Calculated properties

Sr₂BN₂Br (R3̄m) / r2SCAN / electron polaron coupling constant α: 2.09 / electron-polaron binding energy Eb: 76 meV / conduction-band polaron mass: 0.59 m_e / hole Fröhlich coupling constant: 7.95 / effective LO phonon energy ħω_LO: 35 meV
potassium cadmium bromide K₄CdBr₆ (R3̄c) / r2SCAN+rVV10 and r2SCAN / electron polaron coupling constant α: 3.27 / electron-polaron binding energy Eb: 68 meV / conduction-band polaron mass: 0.88 m_e / effective LO phonon energy ħω_LO: 20 meV
ilmenite-type LiNbO3 (R-3) / r2SCAN / electron polaron coupling constant α: 5.52 / hole Fröhlich coupling constant: 3.89 / hole-polaron binding energy Eb: 324 meV / effective LO phonon energy ħω_LO: 79 meV
zirconium titanium nickel antimonide Zr₂TiNi₄Sb₄ (I4̄2m) / r2SCAN / electron polaron coupling constant α: 0.221 / electron-polaron binding energy Eb: 7.1 meV / conduction-band polaron mass: 1.1 m_e / hole Fröhlich coupling constant: 0.194 / hole-polaron binding energy Eb: 6.2 meV / h⁺ polaron eff. mass: 0.72 m_e
PbSb2Te4 (R-3m) / r2SCAN+rVV10 and r2SCAN / electron polaron coupling constant α: 0.277 / electron-polaron binding energy Eb: 4.3 meV / conduction-band polaron mass: 0.14 m_e / hole Fröhlich coupling constant: 0.273 / hole-polaron binding energy Eb: 4.2 meV / h⁺ polaron eff. mass: 0.14 m_e
Sr₂BN₂F (Pnma) / r2SCAN / electron polaron coupling constant α: 2.23 / electron-polaron binding energy Eb: 114 meV / conduction-band polaron mass: 0.72 m_e / hole Fröhlich coupling constant: 3.85 / hole-polaron binding energy Eb: 201 meV / h⁺ polaron eff. mass: 3.6 m_e
calcium titanium fluoride CaTi₂F₁₀ (C2) / r2SCAN / electron polaron coupling constant α: 26.3 / hole Fröhlich coupling constant: 20.0 / effective LO phonon energy ħω_LO: 45 meV
ordered AlAs₀.₅P₀.₅ (P4̄m2) / r2SCAN / electron polaron coupling constant α: 0.239 / electron-polaron binding energy Eb: 13 meV / conduction-band polaron mass: 0.32 m_e / hole Fröhlich coupling constant: 0.353 / hole-polaron binding energy Eb: 20 meV / h⁺ polaron eff. mass: 0.57 m_e
C-type neodymium oxide / r2SCAN / electron polaron coupling constant α: 1.95 / electron-polaron binding energy Eb: 131 meV / conduction-band polaron mass: 0.80 m_e / effective LO phonon energy ħω_LO: 66 meV
indium tungsten oxide In₆WO₁₂ (R3̄) / r2SCAN / electron polaron coupling constant α: 1.45 / electron-polaron binding energy Eb: 88 meV / conduction-band polaron mass: 0.36 m_e / hole Fröhlich coupling constant: 8.69 / effective LO phonon energy ħω_LO: 60 meV
magnesium tin selenide Mg₂SnSe₄ (Pnma) / r2SCAN+rVV10 and r2SCAN / electron polaron coupling constant α: 1.04 / electron-polaron binding energy Eb: 35 meV / conduction-band polaron mass: 0.56 m_e / hole Fröhlich coupling constant: 1.73 / hole-polaron binding energy Eb: 58 meV / h⁺ polaron eff. mass: 2.5 m_e
ordered Mg₀.₅Cd₀.₅S (Cm) / r2SCAN / electron polaron coupling constant α: 0.794 / electron-polaron binding energy Eb: 33 meV / conduction-band polaron mass: 0.27 m_e / hole Fröhlich coupling constant: 1.68 / hole-polaron binding energy Eb: 71 meV / h⁺ polaron eff. mass: 1.3 m_e
CaYCuSe₂S (Cmcm) / r2SCAN / electron polaron coupling constant α: 1.54 / electron-polaron binding energy Eb: 46 meV / conduction-band polaron mass: 0.91 m_e / hole Fröhlich coupling constant: 1.67 / hole-polaron binding energy Eb: 50 meV / h⁺ polaron eff. mass: 1.2 m_e
2H-copper aluminum oxide (P6₃/mmc) / r2SCAN / electron polaron coupling constant α: 0.929 / electron-polaron binding energy Eb: 78 meV / conduction-band polaron mass: 0.89 m_e / effective LO phonon energy ħω_LO: 85 meV
SrZn(OH)4·H2O (P-1) / r2SCAN / electron polaron coupling constant α: 2.62 / electron-polaron binding energy Eb: 153 meV / conduction-band polaron mass: 0.79 m_e / effective LO phonon energy ħω_LO: 56 meV
WSe2 (P-6m2) / r2SCAN+rVV10 and r2SCAN / electron polaron coupling constant α: 0.014 / electron-polaron binding energy Eb: 0.44 meV / conduction-band polaron mass: 0.53 m_e / hole Fröhlich coupling constant: 0.018 / hole-polaron binding energy Eb: 0.59 meV / h⁺ polaron eff. mass: 0.93 m_e
CsH₃P₂O₇·H₂O (P1̄) / r2SCAN / electron polaron coupling constant α: 3.73 / electron-polaron binding energy Eb: 204 meV / conduction-band polaron mass: 1.2 m_e / hole Fröhlich coupling constant: 21.3 / effective LO phonon energy ħω_LO: 52 meV
barium hexagallate (P6₃mc) / r2SCAN / electron polaron coupling constant α: 1.33 / electron-polaron binding energy Eb: 95 meV / conduction-band polaron mass: 0.35 m_e / effective LO phonon energy ħω_LO: 70 meV
KCaBr3 (Pnma) / r2SCAN+rVV10 and r2SCAN / electron polaron coupling constant α: 2.92 / electron-polaron binding energy Eb: 68 meV / conduction-band polaron mass: 0.64 m_e / hole Fröhlich coupling constant: 6.29 / effective LO phonon energy ħω_LO: 22 meV
NaH₆TeO₆F (R3) / r2SCAN+rVV10 and r2SCAN / electron polaron coupling constant α: 2.94 / electron-polaron binding energy Eb: 221 meV / conduction-band polaron mass: 1.3 m_e / hole Fröhlich coupling constant: 11.8 / effective LO phonon energy ħω_LO: 72 meV
KNa2BO3 (Pmmn) / r2SCAN / electron polaron coupling constant α: 3.32 / electron-polaron binding energy Eb: 166 meV / conduction-band polaron mass: 1.1 m_e / hole Fröhlich coupling constant: 7.85 / effective LO phonon energy ħω_LO: 47 meV
ZnIn2S4 (R3m) / r2SCAN+rVV10 and r2SCAN / electron polaron coupling constant α: 0.528 / electron-polaron binding energy Eb: 17 meV / conduction-band polaron mass: 0.18 m_e
barium yttrium silver telluride BaYAgTe₃ (Cmcm) / r2SCAN+rVV10 and r2SCAN / electron polaron coupling constant α: 1.36 / electron-polaron binding energy Eb: 26 meV / conduction-band polaron mass: 0.77 m_e / hole Fröhlich coupling constant: 1.07 / hole-polaron binding energy Eb: 20 meV / h⁺ polaron eff. mass: 0.43 m_e
lanthanum tin fluoride LaSnF₇ (P2₁/c) / r2SCAN / electron polaron coupling constant α: 5.35 / electron-polaron binding energy Eb: 259 meV / conduction-band polaron mass: 4.5 m_e / effective LO phonon energy ħω_LO: 45 meV